First-principles data

According to r²SCAN, L10 NiFe (P4/mmm) has a unit cell volume of 22.31 Å³, a number of atoms in the cell of 2 and a volume per atom of 11.16 Å³.

At the OFR2 level, Ca₂SSe₄Zn₃ (R3m) shows a volume of the conventional unit cell (hexagonal axes, 30 atoms) of 771.1 Å³.

At the MACE-MPA-0 (machine-learned potential) level, AuO₆Sc₃ (P1̄) shows a unit cell volume (Z = 1) of 118.8 Å³.

At the r2SCAN+rVV10 level, ZnInAlTe2Se2 (P1) shows a volume of the conventional unit cell (Z = 1) of 199.4 Å³.

At the HSE06 level, Cu₃S₂Tl (P3̄m1) shows a unit cell volume of 148.4 Å³ and a number of formula units Z of 1.

According to PET-OMat-S+D3(BJ) (machine-learned potential), BiSbSeTe₂ (C2/m) has a volume of the unit cell (20 atoms) of 614.9 Å³.

At the r²SCAN level, CoCuHf₂ (Fm3̄m) shows a unit cell volume of 261.4 Å³ and a number of formula units Z of 4.

At the r²SCAN level, CMn₂Zn₂ (P3̄m1) shows a unit cell volume of 60.00 Å³, a number of formula units Z of 1 and a volume per atom of 12.00 Å³.

At the MACE-MPA-0+D3(BJ) (machine-learned potential) level, Hf₃S₄Se₂ (P3m1) shows a conventional cell volume of 201.1 Å³ and a number of atoms in the cell of 9.

At the PET-OMat-S (machine-learned potential) level, O₃Y₂ (Pbcn) shows a volume of the unit cell (Z = 4) of 285.9 Å³ and a volume per atom of 14.30 Å³.

According to LDA, PdRu₃Y₄ (P4/mmm) has a unit cell volume of 149.8 Å³ and a number of atoms in the cell of 8.

According to r²SCAN, K2MgSnSe4 (I-4) has a volume of the conventional unit cell of 509.0 Å³ and a number of formula units Z of 2.

According to LDA, Al3N2P (I-4m2) has a conventional cell volume (12 atoms) of 154.0 Å³.

At the r²SCAN level, C₂SiTi₄ (P6₃/mmc) shows a cell volume V (14 atoms) of 182.4 Å³.

According to SG4, SrIr3B2 (P6/mmm) has a conventional cell volume of 81.12 Å³, a number of atoms in the cell of 6 and a volume per atom of 13.52 Å³.

According to MACE-MPA-0 (machine-learned potential), Hg₂ORb₄ (C2/m) (remark: doubtful: it relaxed to a cell whose proportions differ from the given one's by over 8%) has a unit cell volume (14 atoms) of 623.2 Å³ and a volume per atom of 44.52 Å³.